Task: estimate the r²SCAN+rVV10 result for amorphous Sb34As22Se44 (remark: a learned potential made the glass).
Answer: mass density ρ_m 5.16 g/cm3